DFT results

We ran r²SCAN+rVV10 on C₁₂H₁₆Br₂CuN₄O₂ (P1̄) and found that its energy above the ground-state hull is 252 meV atom⁻¹, its cohesive energy (E_coh) is 4.55 eV/atom and its ρ is 2.11 g/cc.
When B-Ta₂O₅ (C2/c) (at 300 K) is calculated with r2SCAN, the frequency ω at which the normalized cumulative κL reaches 50% is 60 cm⁻¹ and the frequency ω at which the normalized cumulative κL reaches 90% is 223 cm⁻¹.
When As2 K3 Na2 Rb1 (P3m1) (-2% uniaxial strain along [11-20]) is calculated with HSE06, the lowest q = 0 optical phonon frequency ν_opt (minus sign if imaginary) is 49.62 cm⁻¹.
We ran r2SCAN on Ag1 La2 Li1 O2 Se2 (P4̄m2) and found that its energy above the ground-state hull is 2 meV atom⁻¹, its cohesive energy (E_coh) is 5.33 eV/atom and its ρ is 6.17 g/cc.
When Mg5In2Ga2 (Cmce) is calculated with r2SCAN, the heat of formation is -0.10 eV/atom.
When C2 N1 Ti6 Zr3 (C2/m) is calculated with r2SCAN, the ρ is 5.297 g/cc, the average distance from each atom to its closest neighbor is 2.140 angstrom, the unit-cell parameter a is 7.739 angstrom, the unit-cell parameter b is 8.660 angstrom, the c is 5.617 angstrom and the lattice angle β of the conventional cell is 94.05 degrees.
When Al1 Ga1 Mg1 (P6̄m2) is calculated with r2SCAN, the ε″ (interband, 0.5 eV) is 59, the ε″ (interband, 0.75 eV) is 108, the ε″ (interband, 1 eV) is 50, the ε″ (interband, 1.25 eV) is 34, the ε″ (interband, 1.5 eV) is 35 and the ε″ (interband, 2 eV) is 32.
We ran RPBE on a (111)-oriented La1 Pb7 surface (Fm3̄m) (slab: large) and found that its RPBE ΔE_ads(*F) is -1.75 eV.
When Cl5 Mn1 Rb1 Zn1 (C2/c) is calculated with r²SCAN+U+rVV10, the rubidium 4p occupation number per atom is 6.0, the normalized first moment of the occupied Rb 4p projected density of states about the VBM is -8.88 eV, the zinc 3d occupation number per atom is 10, the normalized first moment of the occupied Zn 3d projected density of states about the VBM is -5.56 eV, the manganese 3d occupation number per atom is 5.2 and the normalized first moment of the occupied Mn 3d projected density of states about the VBM is -2.66 eV.
We ran r2SCAN on SrLaPdAg (Amm2) and found that its 4d-projected local density of states at the Fermi level per eV per strontium atom is 0.61, its 5d-projected local density of states at the Fermi level per eV per lanthanum atom is 1.32, its 4f-projected local density of states at the Fermi level per eV per lanthanum atom is 0.11, its 4d-projected local density of states at the Fermi level per eV per palladium atom is 0.11 and its 4d-projected local density of states at the Fermi level per eV per silver atom is 0.033.
When Hf6 N1 Sc1 (C2/c) is calculated with r2SCAN, the surface energy of the most stable facet and termination is 1.73 J/m2.
We ran r²SCAN+U on Lu1 O6 Pu2 (Immm) and found that its ε″ (interband, 0.5 eV) is 8.1, its ε″ (interband, 0.75 eV) is 1.7, its ε″ (interband, 1 eV) is 1.3, its ε″ (interband, 1.25 eV) is 2.4, its ε″ (interband, 1.5 eV) is 2.0 and its ε″ (interband, 2 eV) is 2.5.
We ran r²SCAN+rVV10 shifted to the HSE06 gap on Ag1 C2 O2 (P2₁/c) and found that its RI at 589 nm (almost normal to the bc plane) is 1.89, its refractive index nb at 589 nm is 2.27 and its refractive index at 589 nm at 9° to the c axis is 2.35.
When amorphous Ge–Si–As–Se (33 at.% Ge, 8 at.% Si, 14 at.% As and 45 at.% Se) is calculated with r²SCAN+D3 (remark: a learned potential made the glass), the formation energy per atom is -0.124 eV/atom.
We ran r2SCAN on a disordered solid solution of V₀.₇₃₃W₀.₂₆₇B (Cmcm) and found that its volume per atom is 9.4 Å³ per atom.
When the (211) surface of Ba40RuBi16O15 (I4mm) is calculated with r²SCAN+rVV10 (remark: perhaps lowered by a distortion), the E_surf is 0.59 J/m2.